Computed values

## Li$_{2}$TaNbO$_{6}$ in Amm2, ε$_{biax}$ = +1% in the (001) plane
r2SCAN results
lowest optical phonon at the zone centre (negative if imaginary): 68.22 cm⁻¹
mean lattice thermal conductivity at 300 K: 4.685 W/(m K)
mean lattice thermal conductivity at 300 K with a single isotope of each element: 4.725 W/(m K)

## CaHOF in R3m, ε$_{biax}$ = +1.6% in the (0001) plane
r2SCAN+D4 results
lowest optical phonon at the zone centre (negative if imaginary): 236.5 cm⁻¹
mean electronic relative permittivity: 2.170
long-wavelength refractive index (mean over directions): 1.473

## In3Si2Bi2 in C2/m
PBEsol results
lowest optical phonon at the zone centre (negative if imaginary): 24.11 cm⁻¹

## BaLa in P-6m2
PBEsol results
lowest optical phonon at the zone centre (negative if imaginary): 35.32 cm⁻¹

## TlAgCd2F4Cl2 in I4mm, at 1 GPa
PET-OMat-S (machine-learned potential) results
remark: doubtful: it relaxed to a cell whose proportions differ from the given one's by over 8%
lowest optical phonon at the zone centre (negative if imaginary): -45.78 cm⁻¹

## VCu$_{3}$ in I4/mmm, with the lattice vectors of VNi$_{3}$
r2SCAN results
lowest optical phonon at the zone centre (negative if imaginary): 215.2 cm⁻¹

## Co$_{2}$NiGe$_{3}$ in P4/mmm
PET-OMat-S (machine-learned potential) results
lowest optical phonon at the zone centre (negative if imaginary): 48.61 cm⁻¹

## VF$_{5}$ in P4/n, 6 GPa
HSE06+D3 results
lowest optical phonon at the zone centre (negative if imaginary): 108.8 cm⁻¹

## Lu$_{2}$AsBi in R-3m, ε$_{biax}$ = +1.2% in the (0001) plane
r2SCAN results
lowest optical phonon at the zone centre (negative if imaginary): 82.66 cm⁻¹

## Pb2SnSe2Te in P3m1
BEEF-vdW results
lowest optical phonon at the zone centre (negative if imaginary): -26.42 cm⁻¹

## D03 Fe$_{3}$Ga in Fm-3m, 6 GPa
HSE06 results
lowest optical phonon at the zone centre (negative if imaginary): 193.9 cm⁻¹

## MgLaGa$_{2}$ in P4/mmm
r2SCAN results
remark: doubtful
lowest optical phonon at the zone centre (negative if imaginary): 34.42 cm⁻¹

## Sn$_{4}$CdTe$_{5}$ in I4
PET-OMAD-S (machine-learned potential) results
lowest optical phonon at the zone centre (negative if imaginary): 20.92 cm⁻¹

## WMoRhRu in Pmmm
PBEsol results
lowest optical phonon at the zone centre (negative if imaginary): 108.8 cm⁻¹
electron-phonon coupling constant λ: 0.522
electrons' mean free path at 300 K: 7.639 nm

## Si$_{3}$Ge$_{2}$Sn in I-4m2
SevenNet-0 (machine-learned potential) results
lowest optical phonon at the zone centre (negative if imaginary): 66.54 cm⁻¹

## Al6P4AsSb in P3m1
r2SCAN results
lowest optical phonon at the zone centre (negative if imaginary): 46.87 cm⁻¹
mean lattice thermal conductivity at 300 K: 32.72 W/(m K)
lattice thermal conductivity across the c axis at 300 K: 43.20 W/(m K)
mean lattice thermal conductivity at 300 K with a single isotope of each element: 32.87 W/(m K)

## SrCaPt$_{2}$Al in Imm2
PET-MAD-S 1.6 (machine-learned potential) results
lowest optical phonon at the zone centre (negative if imaginary): 84.23 cm⁻¹

## Au$_{2}$AgZn in P4/mmm, 16 GPa
r2SCAN results
lowest optical phonon at the zone centre (negative if imaginary): 78.03 cm⁻¹

## LaAu$_{2}$GeSi in I4mm
HISS results
lowest optical phonon at the zone centre (negative if imaginary): 53.75 cm⁻¹

## Sc$_{2}$Ru$_{2}$Al in Immm, ε$_{biax}$ = +1.6% in the (001) plane
PBEsol results
lowest optical phonon at the zone centre (negative if imaginary): 110.0 cm⁻¹

## Pt$_{3}$Al in Pm-3m, ε$_{biax}$ = -0.8% in the (110) plane
MEAM (force field) results
lowest optical phonon at the zone centre (negative if imaginary): 128.0 cm⁻¹

## LaPdAuZn in R3m
r2SCAN results
lowest optical phonon at the zone centre (negative if imaginary): 79.35 cm⁻¹

## C49 HfGe$_{2}$
HSE06 results
lowest optical phonon at the zone centre (negative if imaginary): 79.42 cm⁻¹

## PdS in P6$_{3}$/mmc, ε$_{biax}$ = -2% in the (0001) plane
LDA results
lowest optical phonon at the zone centre (negative if imaginary): 108.6 cm⁻¹

## Ti$_{3}$Nb$_{2}$C$_{4}$ in C2/m
PET-OMat-S (machine-learned potential) results
lowest optical phonon at the zone centre (negative if imaginary): 167.0 cm⁻¹

## ZrGa$_{2}$Al in I-4m2
HSE06 results
lowest optical phonon at the zone centre (negative if imaginary): 70.51 cm⁻¹

## Sn$_{4}$BiAs$_{2}$ in P1
PET-OMat-S (machine-learned potential) results
lowest optical phonon at the zone centre (negative if imaginary): 14.19 cm⁻¹

## KNaSnF6 in P312, on the lattice of KNaTiF6
PBEsol results
lowest optical phonon at the zone centre (negative if imaginary): 52.92 cm⁻¹
mean electronic relative permittivity: 1.926
long-wavelength refractive index (mean over directions): 1.388
birefringence (extraordinary less ordinary index): -0.015

## KBiSe$_{2}$ in R3m, 6 GPa
r2SCAN results
lowest optical phonon at the zone centre (negative if imaginary): 79.70 cm⁻¹
mean electronic relative permittivity: 8.315
long-wavelength refractive index (mean over directions): 2.884

## In$_{5}$PAs$_{2}$Sb$_{2}$ in Imm2
PET-MAD-S 1.6 (machine-learned potential) results
lowest optical phonon at the zone centre (negative if imaginary): 39.71 cm⁻¹

## SrLaAg2Sb2 in P-3m1
PBEsol results
lowest optical phonon at the zone centre (negative if imaginary): 54.53 cm⁻¹

## ordered ZnS$_{0.5}$Te$_{0.5}$ in P3m1, ε = +3% along [11-20], all other strain components zero
PBEsol results
lowest optical phonon at the zone centre (negative if imaginary): 35.28 cm⁻¹